{"formula": "RbCdSbBr3Cl3", "sg": "P1", "case": "+0.8% uniaxial strain along [100]", "xc": "DFT-PBEsol", "remark": "without LO-TO splitting", "highest phonon wavenumber at q = 0 (without LO–TO splitting) [cm^-1]": 225}
{"formula": "monoclinic neodymium dysprosium indium selenide NdDy2In3Se6", "sg": "C2/m", "xc": "r2SCAN+rVV10", "hole effective mass mh* normal to the (001) plane [m0]": 0.13, "m*h,a [m0]": 0.36, "hole mass along the b-axis [m0]": 0.36}
{"formula": "La2Mg4NiAg", "sg": "Amm2", "xc": "DFT-r2SCAN", "Re(ε) at 633 nm": -10, "ε2 at 633 nm": 24}
{"formula": "orthorhombic hafnium manganese zinc carbide Hf2Mn4Zn3C3", "sg": "Cmcm", "xc": "DFT-PBEsol", "V/N [Å³/atom]": 11}
{"formula": "tetragonal barium palladium aluminum silicide Ba2PdAl4Si3", "sg": "P-4m2", "xc": "DFT-r2SCAN", "interband imaginary permittivity ε″ at 3 eV": 16, "interband imaginary permittivity ε″ at 5 eV": 7.5}
{"formula": "trigonal BaMgAg2Nb2O8", "sg": "P-3", "xc": "DFT-r2SCAN", "remark": "doubtful", "orientationally averaged effective hole mass (harmonic average) [m0]": 2.972}
{"formula": "monoclinic intermetallic Cu5Au7", "sg": "C2/m", "xc": "DFT-r2SCAN", "interband ε2 averaged over 800–2500 nm": 22}
{"formula": "orthorhombic manganese germanide Mn3Ge", "sg": "Cmcm", "xc": "DFT-r2SCAN", "remark": "the magnetic order is undecided", "largest local moment [μ_B]": 3.76, "magnetization [T]": 0.00, "unsigned degree of spin polarisation at EF [%]": 0.00, "lab value": "Mn3Ge (D0_22, I4/mmm): saturation magnetisation = 0.09 T (298 K); Mn3Ge (hexagonal, P63/mmc): ordered moment = 2 μB (for Mn, neutron diffraction)"}
{"formula": "monoclinic ordered Rb1.5Na0.5CeSe3", "sg": "C2/m", "xc": "r2SCAN + SOC", "VB spin splitting [meV]": 0.00, "valence-band linear Rashba/Dresselhaus spin-splitting coefficient [eV Å]": 0.00, "spin-splitting energy ΔE (CB) [meV]": 0.00, "conduction-band spin-splitting coefficient α [eV Å]": 0.00}
{"formula": "calcium carbonate (10−14) with a gold(111) overlayer", "xc": "r2SCAN+rVV10 with HSE06 band edges", "ΦBn [eV]": 4.40}
{"formula": "rhombohedral Bi2SeS2", "sg": "R-3m", "xc": "r2SCAN+rVV10", "second-order elastic constant C11 [GPa]": 90.3, "second-order elastic constant C12 [GPa]": 28.2, "second-order elastic constant C13 [GPa]": 19.3, "second-order elastic constant C33 [GPa]": 35.4, "second-order elastic constant C44 [GPa]": 18.0, "second-order elastic constant C14 [GPa]": -9.4}
{"formula": "Ba4CaSe5", "sg": "R-3m", "xc": "DFT-HSE06", "volumetric mass density [g/cm^3]": 4.762, "nearest-neighbor distance averaged over all atoms [angstrom]": 3.232, "lattice parameter along the a axis [angstrom]": 4.592, "c lattice constant [angstrom]": 56.38, "avg. NN distance at the Se site (6 neighbors) [angstrom]": 3.252}
{"formula": "Lu2Ta2O7", "sg": "Fd-3m", "case": "holes", "xc": "r2SCAN + SOC", "remark": "The undoped crystal's own electrons and holes change the coefficient by 10 μV/K or more up to 10²⁰ per cm³ at 300 K, up to 10²¹ at 600 K and up to 10²¹ at 900 K, and the second set's often at heavier doping and lower temperature too. Those values hang on the overlap, and on giving electrons and holes the same relaxation time. r2SCAN can close a real gap. HSE06 gives these bands no gap", "highest power factor normalised by the relaxation time at room temperature [×10¹⁰ W/(m K² s)]": 1.1, "highest power factor normalised by the relaxation time at 600 K [×10¹⁰ W/(m K² s)]": 3.0, "highest power factor normalised by the relaxation time at 900 K [×10¹⁰ W/(m K² s)]": 4.3}
{"formula": "trigonal yttrium platinum palladium silicide Y2Pt3PdSi2", "sg": "P3m1", "xc": "PET-OMAD-S (machine-learned potential)", "lowest q = 0 optical phonon frequency ν_opt (minus sign if imaginary) [cm^-1]": 68.99}
{"formula": "cubic magnesium zirconium nitride Mg3Zr3N", "sg": "Fd-3m", "xc": "DFT-r2SCAN", "calculated bandgap energy [eV]": 0.0}
{"formula": "tetragonal ordered Cd0.75Zn0.25Te", "sg": "I-42m", "xc": "Boltzmann equation in r2SCAN+rVV10", "coherence fraction κC/(κP + κC) at room temperature from r2SCAN BTE calculations [%]": 2.51, "anisotropy factor κ_lat(max)/κ_lat(min) at room temperature from the BTE with the r2SCAN meta-GGA": 1.12, "r2SCAN BTE phonon thermal conductivity κph in the direction of poorest heat conduction at room temperature [W/m·K]": 3.93, "average relative linewidth ⟨Γ/ω⟩ at room temperature from the r2SCAN phonon Boltzmann equation [%]": 2.00, "r²SCAN+rVV10 κl,avg at room temperature [W/m·K]": 4.24}
{"formula": "Sc5RuIn2", "sg": "Pbam", "xc": "DFT-r2SCAN", "ruthenium electric field gradient (Vzz) [×10²¹ V/m²]": -9.85, "η of the EFG at Ru": 0.48, "Ru quadrupolar coupling constant CQ (absolute value) [MHz]": 110, "max. NQR freq. (Ru) [MHz]": 31.6, "indium electric field gradient (Vzz) [×10²¹ V/m²]": 12.1, "η of the EFG at In": 0.21}
{"formula": "Mg2MnN3", "sg": "Cmc21", "xc": "r2SCAN and HSE06", "second-order elastic constant C44 [GPa]": 87.1, "second-order elastic constant C55 [GPa]": 80.5, "second-order elastic constant C66 [GPa]": 54.9}
{"formula": "L12 TaIr3", "sg": "Pm-3m", "case": "Au_{Ir} center, 1 in 24", "xc": "DFT-HSE06", "electronic density of states near the Fermi level (within about 0.4 eV) [states/eV per atom]": 0.263}
{"formula": "rhombohedral gadolinium tantalum carbide GdTaC2", "sg": "R-3m", "xc": "DFT-r2SCAN", "net magnetization [Bohr magnetons per atom]": 0.0}
{"formula": "monoclinic ordered Rb1.5K0.5CuSb", "sg": "Pm", "xc": "r2SCAN+rVV10", "hole effective mass at 9° from [101] [m0]": 2.6, "hole mass along the b-axis [m0]": 2.9, "hole effective mass at 14° from [10−1] [m0]": 4.4}
{"formula": "hexagonal niobium nitride (10-10)/AuSn(10-10)", "xc": "r2SCAN+rVV10", "work of separation [J/m^2]": 0.879, "shortest distance across the interface [angstrom]": 2.22, "contact potential difference V_CPD [eV]": 1.18}
{"formula": "monoclinic gold bismuth telluride AuBiTe", "sg": "C2/c", "case": "on the lattice of AuSbTe", "xc": "DFT-HSE06", "calculated bandgap energy [eV]": 0.4}
{"formula": "YAuSi3", "sg": "P2/m", "xc": "DFT-r2SCAN", "interband imaginary permittivity ε″ at 0.5 eV": 48, "interband imaginary permittivity ε″ at 0.75 eV": 32, "interband imaginary permittivity ε″ at 1 eV": 27, "interband imaginary permittivity ε″ at 1.25 eV": 24, "interband imaginary permittivity ε″ at 1.5 eV": 22, "interband imaginary permittivity ε″ at 2 eV": 22}